First-principles data

crystal & space group & theory & remark & result \\
\hline
RuSeS & Pmn21 & r2SCAN meta-GGA & signs depend on the cell's orientation & piezoelectric charge coefficient d15 0.7 pC/N; piezoelectric charge coefficient d24 0.5 pC/N; piezoelectric charge coefficient d31 -0.3 pC/N; piezoelectric charge coefficient d32 0.4 pC/N; piezoelectric charge coefficient d33 -0.6 pC/N \\
WNiDyNaO6 & P21 & r²SCAN+U and HSE06 & signs depend on the cell's orientation & piezoelectric charge coefficient d34 6.8 pC/N; piezoelectric charge coefficient d36 0.1 pC/N \\
ordered Ga0.5Al0.5PO4 & C2 & r2SCAN meta-GGA & signs depend on the cell's orientation & piezoelectric charge coefficient d14 -5.9 pC/N; piezoelectric charge coefficient d16 -1.7 pC/N; piezoelectric charge coefficient d21 -1.2 pC/N; piezoelectric charge coefficient d22 -1.4 pC/N; piezoelectric charge coefficient d23 1.8 pC/N; piezoelectric charge coefficient d25 -6.2 pC/N \\
MgHgCd2Se4 & I-42m & r²SCAN+rVV10 and r²SCAN & signs depend on the cell's orientation & piezoelectric charge coefficient d14 11.7 pC/N; piezoelectric charge coefficient d36 11.1 pC/N \\
Cd3Te2Se & Cc & r²SCAN+rVV10 and r²SCAN & signs depend on the cell's orientation & piezoelectric charge coefficient d11 2.6 pC/N; piezoelectric charge coefficient d12 -2.6 pC/N; piezoelectric charge coefficient d13 -0.1 pC/N; piezoelectric charge coefficient d15 3.4 pC/N; piezoelectric charge coefficient d24 4.2 pC/N; piezoelectric charge coefficient d26 -5.0 pC/N \\
ordered Mg0.5Zn0.5Te & I-42d & r²SCAN+rVV10 and r²SCAN & signs depend on the cell's orientation & piezoelectric charge coefficient d14 2.1 pC/N; piezoelectric charge coefficient d36 2.7 pC/N \\
RhCuCaF6 & P42nm & r2SCAN meta-GGA & signs depend on the cell's orientation & piezoelectric charge coefficient d15 17.2 pC/N; piezoelectric charge coefficient d31 1.9 pC/N; piezoelectric charge coefficient d33 -4.2 pC/N \\
LBGO & P31 & r2SCAN meta-GGA & signs depend on the cell's orientation & piezoelectric charge coefficient d11 2.1 pC/N; piezoelectric charge coefficient d14 2.4 pC/N; piezoelectric charge coefficient d15 0.3 pC/N; piezoelectric charge coefficient d22 0.1 pC/N; piezoelectric charge coefficient d31 1.0 pC/N; piezoelectric charge coefficient d33 -1.2 pC/N \\
In2SiTe & I-42d & r²SCAN+rVV10 and r²SCAN & signs depend on the cell's orientation & piezoelectric charge coefficient d14 5.5 pC/N; piezoelectric charge coefficient d36 6.0 pC/N \\
LiSi2N3 & Cmc21 & r2SCAN meta-GGA & signs depend on the cell's orientation & piezoelectric charge coefficient d15 2.3 pC/N; piezoelectric charge coefficient d24 0.5 pC/N; piezoelectric charge coefficient d31 1.6 pC/N; piezoelectric charge coefficient d32 0.7 pC/N; piezoelectric charge coefficient d33 -2.5 pC/N \\
melilite-type BeCa2Si2O7 & - & r2SCAN meta-GGA & signs depend on the cell's orientation & piezoelectric charge coefficient d14 10.0 pC/N; piezoelectric charge coefficient d36 1.2 pC/N \\
InScSeS & R3m & r2SCAN meta-GGA & signs depend on the cell's orientation & piezoelectric charge coefficient d15 52.8 pC/N; piezoelectric charge coefficient d22 -1.7 pC/N; piezoelectric charge coefficient d31 9.9 pC/N; piezoelectric charge coefficient d33 68.8 pC/N \\
SrGeOSe2 & P212121 & r2SCAN meta-GGA & signs depend on the cell's orientation & piezoelectric charge coefficient d14 -8.2 pC/N; piezoelectric charge coefficient d25 0.3 pC/N; piezoelectric charge coefficient d36 -11.2 pC/N \\
AlScCO & P63mc & r2SCAN meta-GGA & signs depend on the cell's orientation & piezoelectric charge coefficient d15 -2.0 pC/N; piezoelectric charge coefficient d31 -2.2 pC/N; piezoelectric charge coefficient d33 5.2 pC/N \\
CrLiRbO4 & P63 & r2SCAN meta-GGA & signs depend on the cell's orientation & piezoelectric charge coefficient d14 -1.1 pC/N; piezoelectric charge coefficient d15 4.2 pC/N; piezoelectric charge coefficient d31 4.4 pC/N; piezoelectric charge coefficient d33 -6.3 pC/N \\
ZnY6Si2S14 & P3 & r2SCAN meta-GGA & signs depend on the cell's orientation & piezoelectric charge coefficient d11 -0.4 pC/N; piezoelectric charge coefficient d14 1.1 pC/N; piezoelectric charge coefficient d15 4.9 pC/N; piezoelectric charge coefficient d22 0.0 pC/N; piezoelectric charge coefficient d31 25.4 pC/N; piezoelectric charge coefficient d33 -65.1 pC/N \\